First-principles data

DFT-r2SCAN predicts that RhPt5Sn2 (No. 55) has a Vzz(Rh) of -4.92 ×10²¹ V/m², an asymmetry parameter η of the Rh EFG tensor of 0.32, a Vzz(Sn) of 1.66 ×10²¹ V/m² and an asymmetry parameter η of the Sn EFG tensor of 0.45.

DFT-r2SCAN predicts that La2AgAl3 (Cm) has a Vzz(Ag) of 4.95 ×10²¹ V/m² and an asymmetry parameter η of the Ag EFG tensor of 0.74.